Simulation summary

formula	symmetry	functional	result
monoclinic Ga$_{4}$Ag$_{2}$La$_{3}$	C2/m, monoclinic	r2SCAN meta-GGA	per-atom electron population of the occupied Ga(4s) states 1.2; E$_{F}$-referenced center of mass of the occupied Ga 4s partial DOS -6.42 eV; per-atom electron population of the occupied Ga(4p) states 2.2; E$_{F}$-referenced center of mass of the occupied Ga 4p partial DOS -2.20 eV
triclinic C$_{12}$H$_{17}$ClN$_{4}$O	P-1, triclinic	r2SCAN+rVV10	per-atom electron population of the occupied C(2p) states 2.7; centre of gravity of the occupied C 2p states with respect to the top of the valence band -5.04 eV; per-atom electron population of the occupied H(1s) states 0.7; centre of gravity of the occupied H 1s states with respect to the top of the valence band -5.16 eV; per-atom electron population of the occupied O(2p) states 4.6; centre of gravity of the occupied O 2p states with respect to the top of the valence band -3.28 eV
tetragonal Al$_{2}$TeS$_{4}$	I4/m, tetragonal	r2SCAN meta-GGA	per-atom electron population of the occupied Al(3p) states 1.6; per-atom electron population of the occupied Te(5s) states 2.0; centre of gravity of the occupied Te 5s states with respect to the top of the valence band -10.08 eV; per-atom electron population of the occupied Te(5p) states 3.6; centre of gravity of the occupied Te 5p states with respect to the top of the valence band -2.37 eV; per-atom electron population of the occupied S(3p) states 4.7
cubic Bi$_{4}$Au$_{3}$La$_{3}$	I-43d, cubic	r2SCAN+rVV10	per-atom electron population of the occupied La(5d) states 2.1; centre of gravity of the occupied La 5d states with respect to the top of the valence band -2.31 eV; per-atom electron population of the occupied La(4f) states 0.2; centre of gravity of the occupied La 4f states with respect to the top of the valence band -1.61 eV; per-atom electron population of the occupied Au(5d) states 9.6; centre of gravity of the occupied Au 5d states with respect to the top of the valence band -4.80 eV
trigonal NpInPbCl$_{6}$	P-31c, trigonal	r2SCAN+U	per-atom electron population of the occupied Np(6d) states 1.6; per-atom electron population of the occupied Np(5f) states 4.2; centre of gravity of the occupied Np 5f states with respect to the top of the valence band -0.36 eV; per-atom electron population of the occupied Cl(3p) states 5.4; centre of gravity of the occupied Cl 3p states with respect to the top of the valence band -3.26 eV
PaPuO4	R-3m	r2SCAN+U	per-atom electron population of the occupied Pa(6d) states 1.5; centre of gravity of the occupied Pa 6d states with respect to the top of the valence band -5.70 eV; per-atom electron population of the occupied Pa(5f) states 1.5; centre of gravity of the occupied Pa 5f states with respect to the top of the valence band -4.05 eV; per-atom electron population of the occupied Pu(6d) states 1.1; centre of gravity of the occupied Pu 6d states with respect to the top of the valence band -5.05 eV
monoclinic IrBa$_{6}$P$_{2}$Br$_{3}$	C2/m, monoclinic	r2SCAN+rVV10	per-atom electron population of the occupied Br(4p) states 5.8; centre of gravity of the occupied Br 4p states with respect to the top of the valence band -4.01 eV
orthorhombic CuHf$_{3}$N	Cmcm, orthorhombic	r2SCAN meta-GGA	per-atom electron population of the occupied Hf(5d) states 2.9; E$_{F}$-referenced center of mass of the occupied Hf 5d partial DOS -2.39 eV; per-atom electron population of the occupied Cu(3d) states 9.6; E$_{F}$-referenced center of mass of the occupied Cu 3d partial DOS -3.77 eV; per-atom electron population of the occupied N(2p) states 4.1; E$_{F}$-referenced center of mass of the occupied N 2p partial DOS -5.35 eV